Simulation summary

Within DFT-r2SCAN, Sc2Ti2N3 (C2/m) is found to have a bulk elastic modulus of 190 GPa.
The (1 0 0) face of ordered Ga₀.₆Al₀.₄As (I4̄m2) (4.0 Å film) was studied in DFT-HSE06, where its calculated Eg equals 2.45 eV. In experiments on Ga0.6Al0.4As (alloy, F-43m), the band gap is 1.92 eV (film, 296 K, band-edge photoluminescence peak energy, composition by AES).
An isolated Mo solute atom in Co1 Fe2 Se4 (C2/m) was studied in DFT-r2SCAN (remark: it replaces Fe; with a chemical potential of -0.56 eV for the replaced atom), where its solution enthalpy referenced to the pure solute element equals -0.91 eV.
Co1 F4 Fe1 (Pnc2) was studied in r2SCAN+U, where its separation of the two highest valence bands in the VBM spin channel equals 1.12 eV.
S6 Sb2 Sn1 Tl2 (P3̄) was studied in r2SCAN+rVV10, where its net spin moment equals 0.00 μB/atom.
Within r2SCAN+rVV10, Cu2 I4 Sn1 (C2/m) is found to have a principal EFG component Vzz at the Cu site of 7.48 ×10²¹ V/m², an EFG asymmetry parameter η at the Cu site of 0.05, an absolute value of eQV_zz/h at the copper nucleus of 39.8 MHz, a highest Cu NQR frequency of 19.9 MHz, a principal EFG component Vzz at the Sn site of 1.22 ×10²¹ V/m² and an EFG asymmetry parameter η at the Sn site of 0.11.
pyrochlore Sc₂Si₂O₇ (Fd3̄m) was studied in r2SCAN+rVV10, where its D_calc equals 4.30 g/cm³, its formation energy ΔEcp relative to the most competing phases equals 40 meV atom⁻¹ and its E_coh equals 6.90 eV/atom. In the lab, Sc2Si2O7 (Fd-3m) shows a density of 4.28 g/cm³ (pyrochlore).
Within DFT-HSE06, Cd3 S3 Se2 Sn2 (Imm2) is found to have a formation enthalpy of -0.44 eV/atom.